First-principles data

At the DFT (r2SCAN) level, the (001) surface plane of InLiMgMo3O12 (#2) (3 O termination above In, from the bulk band edges) shows a surface electron affinity of 4.32 eV.
At the N12-SX level, the (100) surface of Pb4SnSSe4 (I4/m) (14.3 Å film) shows a surface electron affinity of 3.54 eV.
According to DFT-PBEsol, the (010) surface plane of O4ScV (#13) (10.4 Å thin film) has a surface electron affinity of 5.39 eV.
At the hybrid DFT (HSE06) level, the (110) surface plane of GdLuO3 (#62) (Gd (out of GdO) termination above O, O (out of GdO), O, 2 Lu, O, GdO, O, O, GdO and O, from the bulk band edges) shows a surface electron affinity of -1.03 eV.
According to hybrid DFT (HSE06), the (100) surface plane of AuK3O (#221) (K2O termination above KAu, from the bulk band edges) has a surface electron affinity of 1.77 eV.
At the r2SCAN+U level, the (100) surface plane of Bi2Fe4O9 (#55) (Bi termination above FeO, from the bulk band edges) shows a surface electron affinity of 2.33 eV.
According to hybrid DFT (HSE06), the (100) surface of Ga3NP2 (I-4m2) (7.3 Å film) has a surface electron affinity of 4.11 eV.
At the r2SCAN+rVV10 level, the (010) surface plane of PbSSnTe (#8) (6.4 Å thin film) shows a surface electron affinity of 3.92 eV.